DFT-r2SCAN gives FeCo₈Ir₂ in #12 an E_f of 0.02 eV per atom.

r2SCAN+rVV10 gives W7MoSe16 in P-6m2 an E_f of -0.63 eV per atom.

DFT-PBEsol predicts that Ni₇Au₂ in #189 has an E_f of 0.18 eV per atom.

DFT-r2SCAN gives Ag₂AlF₅ in #71 an E_f of -2.55 eV per atom.

PET-OMat-S (machine-learned potential) gives BaPbSe₂ in #123 an E_f of -1.28 eV per atom.

DFT-r2SCAN gives CoIrGe2 in Pmn21 an E_f of -0.18 eV per atom.

r2SCAN+rVV10 gives Y₄Mg₃Zn in #123 an E_f of -0.17 eV per atom.

DFT-r2SCAN gives BaLa₂PtO₅ in #127 an E_f of -2.90 eV per atom.

DFT (LDA) gives Nb₂Os₃Sn₂ in #160 an E_f of -0.09 eV per atom.

DFT-r2SCAN predicts that YIrBN in #129 has an E_f of -1.29 eV per atom.

r2SCAN+rVV10 predicts that Fr₂RbYBr₆ in #225 has an E_f of -2.08 eV per atom.

DFT-r2SCAN predicts that La₂Pd₂SbP in #187 has an E_f of -1.31 eV per atom.

DFT-PBEsol gives VSi₄C₅ in #156 an E_f of -0.12 eV per atom.

rev-vdW-DF2 gives C₂₄H₂₀ClNO₂Te₂ in #2 (remark: doubtful: it includes the strain energy of another functional's geometry) an E_f of -0.02 eV per atom.

PET-MAD-S 1.6 (machine-learned potential) gives NaCaLaBr₆ in #143 an E_f of -2.29 eV per atom.

DFT-PBE predicts that A15 Nb₃Ge in #223 has an E_f of -0.29 eV per atom.